Calculated properties

Q: What does rev-vdW-DF2 give for LuRu2GeSi [Fmm2]?
A: The unit cell volume is 335.7 Å³ and the number of formula units Z is 4.

Q: What does r2SCAN give for MnCl2 [P-3m1]?
A: The unit cell volume (Z = 1) is 71.55 Å³.

Q: What does HSE12s give for Cs2CuAgCrTe4 [Cm]?
A: The unit cell volume is 574.7 Å³, the number of atoms in the cell is 18 and the volume per atom is 31.93 Å³.

Task: estimate the PBEsol result for NaLi2Sb [Fm-3m].
Answer: unit cell volume (16 atoms) 310.9 Å³

Q: What does MACE-MPA-0 (machine-learned potential) give for Cd3Hg2ZnSe6 [P3m1]?
A: The unit cell volume (Z = 1) is 352.7 Å³.

Q: What does r2SCAN give for Mo3CrC3 [Pmm2]?
A: The unit cell volume (Z = 10) is 744.1 Å³.

Task: estimate the r2SCAN+D4 result for delafossite silver aluminate [R-3m].
Answer: unit cell volume (hexagonal axes, 12 atoms) 130.8 Å³ and volume per atom 10.90 Å³

Q: What does r2SCAN give for γ-TiAl [P4/mmm]?
A: The unit cell volume (Z = 1) is 32.11 Å³ and the volume per atom is 16.06 Å³.

Q: What does PET-OMat-S+D3(BJ) (machine-learned potential) give for Bi5SbSe2Te7 [Cm]?
A: The unit cell volume (Z = 2) is 963.2 Å³.

Task: estimate the r2SCAN result for SnZn2F6 [P-62m].
Answer: unit cell volume (9 atoms) 125.2 Å³

Q: What does r2SCAN+rVV10 give for barium tartrate [P2_1/c]?
A: The unit cell volume is 595.2 Å³ and the number of formula units Z is 4.

Q: What does EAM (force field) give for TiTa [Cmmm]?
A: The unit cell volume (20 atoms) is 358.1 Å³ and the volume per atom is 17.90 Å³.